DFT results

Task: estimate the PBEsol with spin–orbit coupling result for rhombohedral BaCa2Ag2Sn2 [R-3m].
Answer: Tc assuming an effective Coulomb repulsion μ* of 0.10 0.00 K and Tc assuming an effective Coulomb repulsion μ* of 0.16 0.00 K

Q: What does r2SCAN+rVV10 with HSE06 band edges give for interstitial Na in Na2AuSb [Cmcm] (in the growth that favours it most)?
A: The formation energy for EF in the middle of the band gap is 0.68 eV.